[r²SCAN] Li3Y3ZrO8 (space group C222): calculated min. direct gap = 4.90 eV
[HSE06] ordered CaGe0.5Si0.5O3 (space group P21/c, monoclinic): calculated min. direct gap = 4.71 eV
[r²SCAN] SrGeP2 (space group I-42d): calculated min. direct gap = 1.63 eV
[HSE06] orthorhombic perovskite potassium cadmium trifluoride: calculated min. direct gap = 5.42 eV, calculated SOC-corrected band gap = 5.41 eV
[r2SCAN+rVV10] K3MnSc3Se8 (space group R-3m, rhombohedral): calculated min. direct gap = 0.31 eV
[r²SCAN] InTaO3 (space group R3m, rhombohedral): calculated min. direct gap = 1.02 eV
[HSE06] Ba2ZnO3 (space group C2/c, monoclinic): calculated min. direct gap = 4.44 eV, calculated SOC-corrected band gap = 4.43 eV, theoretical density = 6.15 g/cm^3, energy above the convex hull of competing phases = -18 meV atom⁻¹
[HSE06] Mo2AsTe4 (space group P-3m1, trigonal): calculated min. direct gap = 1.42 eV
[HSE06] Mo4SiO8 (space group F-43m): calculated min. direct gap = 2.06 eV
[GW (G0W0@r2SCAN)] Ca(SCN)2 (space group C2/c): calculated min. direct gap = 6.24 eV, quasiparticle weight at the valence band maximum = 0.79, QP weight at the CBM = 0.81
[r2SCAN+rVV10] Y4O3(O2)3 (space group P2/m): calculated min. direct gap = 4.11 eV
[HSE06] CdGaON (space group Pca21, orthorhombic): calculated min. direct gap = 1.67 eV, calculated SOC-corrected band gap = 1.66 eV, theoretical density = 6.56 g/cm^3, energy above the convex hull of competing phases = 114 meV atom⁻¹
[HSE06] CsP4N7 (space group Pnma, orthorhombic): calculated min. direct gap = 5.26 eV, calculated SOC-corrected band gap = 5.22 eV
[r2SCAN+rVV10] C22H30CoN12O8 (space group P-1): calculated min. direct gap = 1.74 eV
[HSE06] Cs3AtCl2 (space group P-3m1, trigonal): calculated min. direct gap = 4.31 eV, calculated SOC-corrected band gap = 3.45 eV, calculated minimum direct band gap with spin-orbit coupling = 3.45 eV
[HSE06] Rb2NaNpF6 (space group P-1, triclinic): calculated min. direct gap = 2.69 eV
[HSE06] RbKMoSe4 (space group P21/m, monoclinic): calculated min. direct gap = 1.73 eV, calculated SOC-corrected band gap = 1.66 eV
[r²SCAN] hexagonal YAlO3 (space group P63/mmc): calculated min. direct gap = 4.70 eV
[HSE06] NaCd2ZnF8 (space group Cmmm): calculated min. direct gap = 0.93 eV
[HSE06] Na2CaMgSb2 (space group Pmc21, orthorhombic): calculated min. direct gap = 1.49 eV, calculated SOC-corrected band gap = 1.32 eV, calculated minimum direct band gap with spin-orbit coupling = 1.35 eV
[HSE06] NaEuIrH6 (space group F-43m): calculated min. direct gap = 1.89 eV
[HSE06] Tl2DyBiS4 (space group P2/m, monoclinic) (remark: 4f levels left out): calculated min. direct gap = 1.74 eV
[HSE06] MgCo4O8 (space group C2): calculated min. direct gap = 2.61 eV
[HSE06] SrHgSiS4 (space group Ama2, orthorhombic): calculated min. direct gap = 3.33 eV, calculated SOC-corrected band gap = 2.93 eV, calculated minimum direct band gap with spin-orbit coupling = 3.31 eV